DFT results

| compound | symmetry | method | remark | ratio of bulk to shear moduli (K/G) | longitudinal sound velocity [km/s] | sound velocity vT (shear mode) [km/s] | average sound speed v_avg [km/s] | Debye characteristic temperature [K] | lower limit of lattice thermal conductivity [W/(m·K)] |
|---|---|---|---|---|---|---|---|---|---|
| CaTi(PO4)2 | P-3m1 | r²SCAN | - | 1.86 | 7.32 | 4.10 | 4.56 | 589 | 1.6 |
| ZrNBr | R-3m | r2SCAN+rVV10 | - | 2.09 | 4.02 | 2.18 | 2.43 | 272 | 0.66 |
| tetragonal intermetallic YCu₂Al₂ | #139 | r²SCAN | metallic, and in good metals electrons carry most of the heat | 2.07 | 5.68 | 3.08 | 3.43 | 397 | 0.99 |
| orthorhombic Sc₃PdGaAl₂Ge₂ | #38 | r²SCAN | metallic, and in good metals electrons carry most of the heat | 1.67 | 5.96 | 3.44 | 3.82 | 439 | 1.1 |
| hexagonal AgBiO₂ (silver bismuth oxide) | #194 | r²SCAN | - | 5.36 | 3.95 | 1.53 | 1.73 | 196 | 0.56 |
| triclinic InAsO₄·H₂O | #2 | r²SCAN | - | 1.40 | 4.70 | 2.85 | 3.15 | 421 | 1.2 |
| LaZnPO | R-3m | r²SCAN | - | 1.82 | 5.50 | 3.10 | 3.44 | 388 | 0.93 |
| orthorhombic intermetallic Sc₆CoRh₅ | #65 | r²SCAN | metallic, and in good metals electrons carry most of the heat | 2.18 | 5.65 | 3.01 | 3.36 | 394 | 1.0 |